Simulation summary

- ScPtGe (space group Pnma), (100) surface, ending in half a plane of Sc over PtGe: r2SCAN E_surf 1.52 J/m2
- CaSc5V3 (space group P4/nmm, no. 129): r2SCAN density 3.44 g/cm3, energy relative to competing phases 107 meV atom⁻¹, crystal binding energy relative to isolated atoms 3.92 eV/atom, density of states at the Fermi energy 0.66 per eV per atom
- C26H12S8 (space group P-1, no. 2): rVV10 (remark: doubtful) reciprocal of the direction-averaged inverse hole effective mass 1.224 m_e
- Rb2TlPuSe4 (space group P2/m): r2SCAN+rVV10 N(EF) including spin-orbit coupling 0.53 per eV per atom
- CuAl3P2Se2 (space group P-4m2): r2SCAN+SOC (remark: The undoped crystal's own electrons and holes change the coefficient by 10 μV/K or more up to 10¹⁸ per cm³ at 900 K, and the second set's often at heavier doping and lower temperature too. Those values hang on the gap, and on giving electrons and holes the same relaxation time. r2SCAN usually makes a gap too narrow. HSE06 gives these bands a gap of 1.87 eV) thermopower S (undoped, T = 600 K) -570 uV/K, thermopower S (undoped, T = 900 K) -409 uV/K
- KOCN (space group Ima2): r2SCAN me*[100] 0.52 m_e, electron effective mass along b 0.65 m_e, electron m* (∥ c) 0.66 m_e
- Y3Co7Ni2 (space group R-3m, no. 166): r2SCAN Co–Co nearest-neighbor distance 2.43 Å, dNN(Co–Ni) 2.44 Å, dNN(Y–Ni) 2.85 Å, dNN(Y–Co) 2.87 Å
- SnSe2 (space group R-3m), (10-17) surface, ending in Se over Sn, from the bulk band edges: HSE06 surface ionization potential (IP) 6.43 eV